rock-salt BaO by r2SCAN -> band gap's slope at 300 K (by thermal expansion) 0.17 meV/K, band gap's zero point shift (by thermal expansion) 18 meV, band gap's shift at 300 K (by thermal expansion) 59 meV
ilmenite-type GeMgO<sub>3</sub> (space group R-3) by r2SCAN -> band gap's slope at 300 K -0.97 meV/K, band gap's zero point shift -703 meV, band gap's shift at 300 K -836 meV, band gap's change from 0 to 300 K -133 meV, mean electronic permittivity 3.40
monoclinic AlNbO4 (space group C2/m) by r2SCAN -> band gap's slope at 300 K (by vibrations at a fixed lattice) -0.51 meV/K, band gap's zero point shift (by vibrations at a fixed lattice) -654 meV, band gap's shift at 300 K (by vibrations at a fixed lattice) -727 meV
trirutile MgO<sub>6</sub>Ta<sub>2</sub> by r2SCAN -> band gap's slope at 300 K (by vibrations at a fixed lattice) -0.20 meV/K, band gap's zero point shift (by vibrations at a fixed lattice) -484 meV, band gap's shift at 300 K (by vibrations at a fixed lattice) -500 meV
wurtz-stannite Cu<sub>2</sub>MgS<sub>4</sub>Si by r2SCAN -> band gap's slope at 300 K -0.51 meV/K, band gap's zero point shift -154 meV, band gap's shift at 300 K -240 meV, band gap's change from 0 to 300 K -86 meV, mean electronic permittivity 6.00
ordered In<sub>0.125</sub>Al<sub>0.875</sub>N (space group Cm) by r2SCAN -> band gap's slope at 300 K (by thermal expansion) -0.07 meV/K, band gap's zero point shift (by thermal expansion) -57 meV, band gap's shift at 300 K (by thermal expansion) -65 meV